DFT results

InAlTe2 (space group No. 186) by HSEsol → unit cell volume 266.9 Å³, number of atoms in the cell 8, volume per atom 33.36 Å³
cubic perovskite CsCaCl3 (space group No. 221) by r2SCAN → unit cell volume 158.2 Å³, number of atoms in the cell 5, volume per atom 31.64 Å³
LiAgCS3 (space group No. 9) by MACE-MPA-0 (machine-learned potential) → unit cell volume 465.1 Å³, number of formula units Z 4
Cu2TiS3 (space group No. 9) by r2SCAN → unit cell volume (Z = 4) 446.2 Å³
rhombohedral Sb2Se3 (space group R-3m) by PBE+D2 → unit cell volume (hexagonal axes, Z = 3) 402.9 Å³
LaYIn6 (space group P4/mmm) by r2SCAN → unit cell volume (8 atoms) 206.5 Å³, volume per atom 25.81 Å³
MnOBr (space group No. 59) by r²SCAN+rVV10 → unit cell volume 106.0 Å³, number of atoms in the cell 6
In3SnCl5 (space group No. 7) by r²SCAN+rVV10 → unit cell volume 548.3 Å³, number of atoms in the cell 18
LaFeO3 (space group No. 62) by PBEsol → unit cell volume (Z = 4) 223.7 Å³
Ti5AlGeSi8 (space group No. 2) by r2SCAN → unit cell volume (Z = 2) 431.4 Å³, volume per atom 14.38 Å³
Ta2W3CN4 (space group P3m1) by HSE06 → unit cell volume 103.3 Å³, number of atoms in the cell 10, volume per atom 10.33 Å³
RbTaO3 (space group Cmmm) by HSE06 → unit cell volume 278.0 Å³, number of atoms in the cell 20, volume per atom 13.90 Å³